* TaPtCoO6 [P4_2nm]: r2SCAN+U shifted to the HSE06 gap ordinary-ray index of refraction at a wavelength of 589 nm 2.57, RI at 589 nm (along c) 2.73
* ZnCaK2P2 [Ibam]: r2SCAN+rVV10 shifted to the HSE06 gap n_a(589 nm) 3.00, index of refraction for b-polarized light (589 nm) 2.78, RI at 589 nm (along c) 3.01